We ran r²SCANh on rhombohedral NaN<sub>3</sub> and found that its cell volume (hexagonal axes, 12 atoms) is 171.8 Å³.
When sinoite (Si<sub>2</sub>N<sub>2</sub>O) is calculated with r²SCAN, the cell volume (20 atoms) is 237.4 Å³ and the volume per atom is 11.87 Å³.
When ordered Sn<sub>0.5</sub>Ge<sub>0.5</sub>O (P2<sub>1</sub>) is calculated with vdW-DF3-opt2, the unit cell volume is 143.7 Å³ and the number of atoms in the cell is 8.
When Ge<sub>2</sub>P<sub>2</sub>Se<sub>6</sub> (P2<sub>1</sub>/c) is calculated with r²SCAN+D4, the unit cell volume is 513.4 Å³, the number of formula units Z is 2 and the volume per atom is 25.67 Å³.
We ran MACE-MPA-0 (machine-learned potential) on PbAu2ZrSe4 (Imm2) (remark: doubtful: it relaxed to a cell whose proportions differ from the given one's by over 8%) and found that its volume of the unit cell (16 atoms) is 414.0 Å³.
When Ba2CoGa (R3m) is calculated with r²SCAN+rVV10, the volume of the unit cell (hexagonal axes, Z = 3) is 414.4 Å³.
We ran SevenNet-l3i5 (machine-learned potential) on Ge2Te3 (R-3m) and found that its volume of the conventional unit cell (hexagonal axes) is 420.6 Å³ and its number of atoms in the cell is 15.
When GeTi4S7Se3 (P3m1) is calculated with rev-vdW-DF2, the cell volume V (Z = 1) is 298.8 Å³.